ZrI₃ (zirconium iodide) (P6₃/mcm, no. 193) | r2SCAN+rVV10 | mean atoms-in-molecules (AIM) charge on Zr 1.68 e | mean atoms-in-molecules (AIM) charge on I -0.56 e
CdS (cadmium sulfide) (P6₃mc, no. 186) | r2SCAN and r2SCAN+rVV10 (remark: signs depend on the cell's orientation) | optical-phonon contribution to the Pockels tensor element r33 -1.33 pm/V | optical-phonon contribution to the Pockels tensor element r13 0.67 pm/V | optical-phonon contribution to the Pockels tensor element r51 0.63 pm/V
ScGaO3 (P63/mmc) | r2SCAN meta-GGA | ΔEf -2.96 eV per atom
LiH (lithium hydride) (F-43m, no. 216) | r2SCAN meta-GGA | ΔEf -0.42 eV per atom; vs experiment: LiH (NaCl type, Fm-3m): formation enthalpy -21.67 kcal/mol
Zn₃Ta₂O₈ (zinc tantalum oxide) (C2/c, no. 15), Ga atom occupying a Zn lattice site (GaZn) (site 2 of 2), on 1 of 6 sublattice sites | r2SCAN+D3(BJ)-ATM | ΔE_sub 1.36 eV
Mo₃AlGa₂Sb₃ (molybdenum aluminum gallium antimonide) (Fmm2, no. 42), (100) biaxial strain, ε = -1.6% | PET-OMAD-S (machine-learned potential) | average volume per atom 16.5 Å³/atom
monoclinic AgSbS₂ (C2/c, no. 15) | r2SCAN meta-GGA | theoretical min. direct gap (incl. SOC) 1.73 eV; vs experiment: band gap 1.7 eV (miargyrite)
Au₂B₂Se₃S (C2, no. 5) | r2SCAN meta-GGA | mean atoms-in-molecules (AIM) charge on Au 0.12 e | mean atoms-in-molecules (AIM) charge on B 0.95 e | mean atoms-in-molecules (AIM) charge on Se -0.41 e | mean atoms-in-molecules (AIM) charge on S -0.91 e
α-SnSe (Pnma, no. 62), under uniaxial strain of +1.5% in the [001] direction, other dimensions fixed | HSE06 hybrid DFT | theoretical minimum vertical band gap 1.480 eV; vs experiment: unstrained SnSe (Pnma): smallest direct gap 1.3 eV
ordered Sn₀.₇₅Ge₀.₂₅Te (R3m, no. 160) | r2SCAN meta-GGA | constant-volume temperature coefficient of the bandgap at 300 K -0.01 meV/K | fixed-lattice el-ph contribution to ΔEg(ZPR) -9 meV | fixed-lattice el-ph ΔEg(300 K) including ZPR -11 meV
LaFeSi (lanthanum iron silicide) (P4/nmm, no. 129) | r2SCAN meta-GGA | zero-point lattice expansion ΔV/V 0.43 % of volume | mean atomic volume Vat (T = 300 K) 20.89 Å³/atom | density ρ at T = 300 K 5.90 g/cc | static bulk modulus B0 61 GPa | 0 K bulk modulus 60 GPa | 300 K bulk modulus 57 GPa
ZrIr2 (I41/amd), (001) surface, 18.5 Å film | DFT (PBEsol) | surface energy per unit area 2.67 J/m2
Ga5As3Se3 (Pmm2), N on Se's site, site 2h at 0.5 0.35 0.28 | r2SCAN+rVV10 with HSE06 band edges (remark: further charges may be stable) | ε(0/-) − Ev 0.49 eV | Ec − ε(0/-) 0.98 eV
(001)-oriented Pt₆SbAsTe₂ surface (P2₁/m, no. 11) | r2SCAN+D4 | surface energy per unit area 0.27 J/m2
La7CoPt4 (Cm) | r2SCAN meta-GGA | compression modulus 55 GPa
C₃₈H₃₀S₂ (P-1, no. 2) | r2SCAN+rVV10 | C 2p orbital occupancy per atom 3.1 | H 1s orbital occupancy per atom 0.7 | DOS-weighted average of E − E_VBM over occupied H 1s states -5.75 eV | S 3p orbital occupancy per atom 3.9 | DOS-weighted average of E − E_VBM over occupied S 3p states -4.45 eV